Simulation summary

GGA-PBEsol run on rhombohedral Hf₂V₃Rh (R-3m), +1% biaxial strain in the (0001) plane finished: mean density of states in a window of roughly ±0.2 eV centred on EF = 0.678 states/eV per atom, energy difference ΔE with respect to the unstrained lattice = 2.205 meV atom⁻¹, average in-plane stress (tensile positive) = 2.193 GPa
HSE run on In2Ga2NSb3 (P3m1), +3.6% shear strain between [11-20] and [0001] finished: mean density of states in a window of roughly ±0.2 eV centred on EF = 0.111 states/eV per atom, energy difference ΔE with respect to the unstrained lattice = 2.675 meV atom⁻¹, stress in shear = 0.888 GPa
LDA run on orthorhombic ordered Hf₃Te₀.₅Se₁.₅ (Amm2) finished: mean density of states in a window of roughly ±0.2 eV centred on EF = 0.393 states/eV per atom
GGA-PBEsol run on In2Ga2S3Se3 (C2) finished: mean density of states in a window of roughly ±0.2 eV centred on EF = 0.112 states/eV per atom, GH = 20.53 GPa, isotropic Young's modulus in the Voigt–Reuss–Hill (VRH) scheme = 56.41 GPa, νH = 0.374, longitudinal acoustic velocity (polycrystalline average) = 4.348 km/s, vt (polycrystal) = 1.951 km/s
LDA run on Ta2Mo3 (C2/m) finished: mean density of states in a window of roughly ±0.2 eV centred on EF = 0.555 states/eV per atom
MS-PBEl run on tetragonal TaAl₈ (I4/mmm) finished: mean density of states in a window of roughly ±0.2 eV centred on EF = 0.564 states/eV per atom
GGA-PBEsol run on TiHfTaGe6 (P2), at 3 GPa finished: mean density of states in a window of roughly ±0.2 eV centred on EF = 0.294 states/eV per atom
WC run on cubic PdIn₂ (Fm-3m) finished: mean density of states in a window of roughly ±0.2 eV centred on EF = 0.382 states/eV per atom, average vF = 11.48 10⁵ m/s
PBEsol+SOC run on ZrV2SeS5 (Cm) finished: mean density of states in a window of roughly ±0.2 eV centred on EF = 0.504 states/eV per atom, maximum atom-resolved spin moment = 1.025 μB, maximum absolute site-resolved orbital moment m_orb = 0.022 μB
optPBE-vdW run on orthorhombic Au₄PdSn₃ (Pmm2) finished: mean density of states in a window of roughly ±0.2 eV centred on EF = 0.437 states/eV per atom
GGA-PBEsol run on tetragonal Ti₂VPtN (P4/mmm) finished: mean density of states in a window of roughly ±0.2 eV centred on EF = 0.722 states/eV per atom
r2SCAN+SOC run on orthorhombic HfGe (Cmcm) finished: mean density of states in a window of roughly ±0.2 eV centred on EF = 0.295 states/eV per atom